Simulation summary

orthorhombic Cs₂LiInSb₂ (Ibam)
functional: r2SCAN+rVV10
average Bader charge of Cs: 0.69 e
average Bader charge of Li: 0.88 e
average Bader charge of In: 0.42 e
average Bader charge of Sb: -1.33 e

orthorhombic CsIn₇S₉ (Pmmn)
functional: r2SCAN+rVV10
average Bader charge of Cs: 0.84 e
average Bader charge of In: 1.15 e
average Bader charge of S: -0.99 e

monoclinic CeGd₃S₄ (C2/m)
functional: r2SCAN
average Bader charge of Ce: 1.50 e
average Bader charge of Gd: 1.62 e
average Bader charge of S: -1.59 e

cubic Fr₂LiYI₆ (Fm3̄m)
functional: r2SCAN+rVV10
average Bader charge of Fr: 0.85 e
average Bader charge of Li: 0.91 e
average Bader charge of Y: 1.97 e
average Bader charge of I: -0.76 e

tetragonal BaRh₄Sn₆ (I4̄2m)
functional: r2SCAN
average Bader charge of Ba: 1.19 e
average Bader charge of Rh: -0.82 e
average Bader charge of Sn: 0.35 e

triclinic C₁₀H₉N₃ (P1̄)
functional: r2SCAN+rVV10
average Bader charge of C: 0.32 e
average Bader charge of H: 0.08 e
average Bader charge of N: -1.29 e

monoclinic Tl₃Pb₂US₆ (C2/m)
functional: r2SCAN+rVV10
average Bader charge of Tl: 0.61 e
average Bader charge of Pb: 1.07 e
average Bader charge of U: 2.13 e
average Bader charge of S: -1.02 e

tetragonal Ca₂YAg (P4mm)
functional: r2SCAN
average Bader charge of Ca: 0.90 e
average Bader charge of Y: 0.27 e
average Bader charge of Ag: -2.06 e

rhombohedral Ca₂LaPd₉ (R3̄m)
functional: r2SCAN
average Bader charge of Ca: 1.39 e
average Bader charge of La: 1.68 e
average Bader charge of Pd: -0.49 e

orthorhombic Cm(SO₄)F (Pnma)
functional: r2SCAN
Bader partial charge averaged over Cm sites: 2.34 e
average Bader charge of S: 4.12 e
average Bader charge of O: -1.42 e
average Bader charge of F: -0.78 e